According to r2SCAN+rVV10, YFeSi (space group No. 129) has a volume of 18 Å³/atom.
According to DFT (r2SCAN), TaV5Ga6 (space group No. 10) has a magnetic moment of 0.0 μB/atom.
At the DFT (r2SCAN) level, CaMn4Ga8 (space group No. 139) shows a volume of 16 Å³/atom.
At the MACE-MPA-0+D3(BJ) (machine-learned potential) level, MgSnAs2O8 (space group C2/m) shows a bulk modulus of 73 GPa.
According to r2SCAN and r2SCAN+rVV10, WMoTe3Se (space group P3m1) has a static dielectric constant of 15.
At the DFT (r2SCAN) level, Lu3Ru2Ge3 (space group No. 63) shows a resistivity times mean free path along worst axis of 55.6 ×10⁻¹⁶ Ω m².
According to PET-MAD-S 1.6 (machine-learned potential), Fr2AsOClF4 (space group No. 107) has a highest zone-centre vibration of the computed cell of 881.8 cm⁻¹.
According to r2SCAN+U, Ba2NiTeO6 (space group R-3m) has an electron mass (in the ab plane) of 5.7 m_e and an electron mass (along c) of 38 m_e.
According to DFT (r2SCAN), TmNiGa2 (space group No. 63) has a quadrupole coupling size (Ga) of 25.1 MHz and a highest NQR line (Ga) of 12.6 MHz.
At the r2SCAN+rVV10 level, Ra2CaTe3 (space group No. 164) shows an energy above hull of 39 meV/atom, a cohesive energy of 4.11 eV/atom, a density of 5.83 g/cm³ and a formation energy with spin-orbit coupling of -1.927 eV/atom.
At the r2SCAN+rVV10 level, C48H26S2 (space group C2) shows a volume of 11 Å³/atom.
According to r2SCAN+rVV10, Al2SbTe4 (space group No. 126) has a mean on site force constant (Al) of 131 N/m, a mean on site force constant (Sb) of 71 N/m and a mean on site force constant (Te) of 101 N/m.